Crystal  Space group  Method  Remark  Total spin moment [μB per formula unit]
platinum digermanide (PtGe2)  No. 225  r2SCAN meta-GGA  -  0.00
Ca2PbF6  No. 174  r²SCAN+rVV10  -  0.00
Ca2SbN3  No. 12  r2SCAN meta-GGA  -  0.00
Sr3CoBi2O9  P-3m1  DFT (PBEsol)  another spin order may be lower  1.19
Zr3Mo2CrN6  No. 156  r2SCAN meta-GGA  not the ground state  2.35
KYCo2O6  No. 123  vdW-DF  -  3.40
polonium dioxide (PoO2)  No. 131  r2SCAN meta-GGA  -  0.00
Zr3BS3  No. 11  r2SCAN meta-GGA  -  0.00
CsCrF3  No. 140  r²SCAN+U  -  0.00
ThCr2Si2-type SrCo2P2  -  DFT (PBEsol)  -  0.69
bismuth monotelluride (BiTe)  No. 164  r²SCAN+rVV10  -  0.00
Tl2VO2F  No. 12  PBE+U  -  0.00
KSmPdO3  No. 12  HLE17  other calculations of this phase find no net moment  5.00
Ta4MoCN4  No. 38  r²SCAN+rVV10  -  0.00
CuCrTeSe  P3m1  r²SCAN+rVV10  -  3.0
europium diselenide (EuSe2)  No. 129  OFR2  -  6.32
NaTmS2O8  No. 11  DFT (PBEsol)  other calculations of this phase find no net moment  2.00
Sc5BS4  No. 87  r2SCAN meta-GGA  -  0.00
Ta3Nb3Sn2  No. 99  r2SCAN meta-GGA  -  0.00
CeAlBO5  No. 15  r2SCAN meta-GGA  -  0.00
TiCuGe  No. 62  r²SCAN+rVV10  -  0.00
CoNb4S8  No. 194  r²SCAN+rVV10  -  0.00
Gd5Au9Zn3Si4  No. 174  PBE+U  another spin order may be lower  35.95
MnMo3S8  No. 166  TM  another spin order may be lower  1.97
VSi3C4  No. 8  DFT (PBEsol)  another spin order may be lower  0.87
NH4Br3  Pnma  r²SCAN+D4  -  0.00
Bi2Ge3S6  No. 160  r²SCAN+rVV10  -  0.00
W3VS4Te4  P3m1  DFT (PBE)  another spin order may be lower  0.75
Ba3SrMg2Ir2O12  No. 224  r2SCAN meta-GGA  the magnetic order is undecided  0.00
PbRu2ZrO6  No. 123  r2SCAN meta-GGA  another spin order may be lower  2.03
Sr4V3O10  I4/mmm  mBEEF  not the ground state  3.00
HSi3O5F  No. 40  r2SCAN meta-GGA  -  0.00